DFT results

hexagonal YNiSi [#187] | AM05 | unit cell volume: 51.60 Å³ | number of atoms in the cell: 3 | volume per atom: 17.20 Å³
CuAg2SbTe4 [Cmmm] | DFT-LDA | unit cell volume: 382.2 Å³ | number of atoms in the cell: 16 | volume per atom: 23.89 Å³
tetragonal WPtAu [#129] | r²SCAN+SOC | unit cell volume: 96.75 Å³ | number of atoms in the cell: 6 | volume per atom: 16.13 Å³
orthorhombic molybdenum dioxide [#62] | r²SCAN+U | unit cell volume (Z = 12): 428.8 Å³
rhombohedral NiMn2Cr2Se6 [#146] | DFT (r2SCAN) | unit cell volume (hexagonal axes): 633.3 Å³ | number of formula units Z: 3
tetragonal ReCrO6 [#123] | DFT (r2SCAN) (remark: doubtful) | unit cell volume: 99.21 Å³ | number of formula units Z: 1
L21 ScNi2Sn | BEEF-vdW | unit cell volume (16 atoms): 249.0 Å³
gahnite (zinc aluminate) | r²SCANh | unit cell volume: 523.6 Å³ | number of formula units Z: 8 | volume per atom: 9.350 Å³
tetragonal RbKHgTe [#119] | BEEF-vdW | unit cell volume: 329.9 Å³ | number of atoms in the cell: 8
CaAs2S4 [R-3m] | rev-vdW-DF2 | unit cell volume (hexagonal axes, 21 atoms): 444.5 Å³
pyrochlore yttrium zirconate | DFT (r2SCAN) | unit cell volume: 1155 Å³ | number of formula units Z: 8 | volume per atom: 13.13 Å³
tetragonal HgGaO2 [#99] | optB86b-vdW+U | unit cell volume: 59.03 Å³ | number of formula units Z: 1 | volume per atom: 14.76 Å³
orthorhombic Nb2CN [#74] | DFT (PBEsol) | unit cell volume (Z = 8): 345.1 Å³ | volume per atom: 10.78 Å³
monoclinic ZrSnSSe3 [#8] | r²SCAN+D3(BJ) | unit cell volume: 306.0 Å³ | number of formula units Z: 2 | volume per atom: 25.50 Å³
monoclinic phosphoric acid [#14] | B3LYP | unit cell volume (Z = 4): 372.2 Å³
orthorhombic Si2CSn [#25] | DFT (r2SCAN) | unit cell volume (Z = 2): 139.5 Å³